| Formula | Symmetry | Case | Functional | Result |
|---|---|---|---|---|
| LaSrLiS3 | Pnma | - | DFT-r2SCAN | m*h,a 1.0 mₑ; hole effective mass along the c axis 1.0 mₑ; b-axis hole mass mh,b 3.1 mₑ |
| La3AgGeS7 | P63 | - | DFT-r2SCAN | silver electric field gradient (Vzz) 16.2 ×10²¹ V/m²; quadrupole asymmetry parameter for silver 0.00; lanthanum electric field gradient (Vzz) -7.07 ×10²¹ V/m²; quadrupole asymmetry parameter for lanthanum 0.96; magnitude of CQ(La) 35.2 MHz; highest nuclear quadrupole resonance frequency of lanthanum 6.80 MHz |
| SnScAuS3 | Cmcm | - | DFT-r2SCAN | formation energy from the elements -1.08 eV/atom |
| CuGe2Te4 | P-42m | - | r²SCAN+rVV10 | plasma frequency 3.23 eV; Fermi velocity vF (rms) 5.38 ×10⁵ m/s; ρ·λ 25.9 ×10⁻¹⁶ Ω m²; minimum unscreened plasma frequency 3.18 eV; highest plasma frequency ωp in any direction 3.31 eV; resistivity scaling figure of merit ρλ for the best axis 24.5 ×10⁻¹⁶ Ω m² |
| NiRb2Cl5 | I4mm | - | r²SCAN+U+rVV10 | formation energy from the elements -1.48 eV/atom |
| Zn3HgBeS5 | Imm2 | - | DFT-HSE06 | calculated direct band gap 2.578 eV |
| Ni2O5P | I4_1/amd | - | r²SCAN+U | Ni local moment 1.47 μ_B |
| CsKTi2O12I2 | C2 | +1.6% biaxial strain in the (001) plane | PET-MAD-S 1.6+D3(BJ) (machine-learned potential) | mean atomic volume 16.7 Å³ per atom |